Calculated properties

A (110)-oriented surface of MgPt2Sc in Fm-3m, cubic (slab: large) was studied in DFT (r2SCAN), where its r2SCAN-calculated adsorption energy E_ads for CO equals -1.43 eV.